First-principles data

At the HSE06 hybrid DFT level, monoclinic InGa₂Se₃ in Cm, no. 8 shows a calculated minimum vertical gap between the valence and conduction bands of 1.51 eV.
According to HSE06 hybrid DFT, HgAlCl4 in P-1 has a calculated minimum vertical gap between the valence and conduction bands of 3.98 eV.